MgVIr₂ [P4/mmm, No. 123] by r²SCAN -> energy above the convex hull 8 meV atom⁻¹, cohesive energy 5.70 eV/atom, density of states at the Fermi level 0.58 per eV per atom, unrenormalised electronic heat capacity coefficient 5.48 mJ/(mol K²), ρ_calc 13.25 g/cc, formation enthalpy with spin-orbit coupling -0.529 eV/atom
Mg3NiAg2 [P4/mmm] by r²SCAN -> energy above the convex hull 34 meV atom⁻¹, cohesive energy 2.74 eV/atom, density of states at the Fermi level 0.38 per eV per atom, unrenormalised electronic heat capacity coefficient 5.34 mJ/(mol K²), ρ_calc 5.79 g/cc
Ca₂PdZn₄Si₃ [P-4m2, No. 115] by r²SCAN -> energy above the convex hull 81 meV atom⁻¹, cohesive energy 3.22 eV/atom, density of states at the Fermi level 0.29 per eV per atom, unrenormalised electronic heat capacity coefficient 6.9 mJ/(mol K²), ρ_calc 4.98 g/cc
Ca₂Zn₂Si₃ [Cmcm, No. 63] by r²SCAN -> energy above the convex hull 56 meV atom⁻¹, cohesive energy 3.42 eV/atom, density of states at the Fermi level 0.20 per eV per atom, unrenormalised electronic heat capacity coefficient 3.29 mJ/(mol K²), ρ_calc 3.67 g/cc
Y₂Al₂Sn [P4/mbm, No. 127] by r²SCAN -> energy above the convex hull 114 meV atom⁻¹, cohesive energy 4.31 eV/atom, density of states at the Fermi level 0.32 per eV per atom, unrenormalised electronic heat capacity coefficient 3.80 mJ/(mol K²), ρ_calc 4.92 g/cc, formation enthalpy with spin-orbit coupling -0.576 eV/atom
V₅Mn [Cmmm, No. 65] by r²SCAN -> energy above the convex hull 14 meV atom⁻¹, cohesive energy 4.49 eV/atom, density of states at the Fermi level 1.03 per eV per atom, unrenormalised electronic heat capacity coefficient 14.58 mJ/(mol K²), ρ_calc 6.57 g/cc
Mg3AgIn12 [P4/mmm] by r²SCAN -> energy above the convex hull 33 meV atom⁻¹, cohesive energy 2.34 eV/atom, density of states at the Fermi level 0.40 per eV per atom, unrenormalised electronic heat capacity coefficient 14.9 mJ/(mol K²), ρ_calc 6.72 g/cc
Y4Ag2ZnAl [R-3m] by r²SCAN -> energy above the convex hull 18 meV atom⁻¹, cohesive energy 3.77 eV/atom, density of states at the Fermi level 0.62 per eV per atom, unrenormalised electronic heat capacity coefficient 11.68 mJ/(mol K²), ρ_calc 5.82 g/cc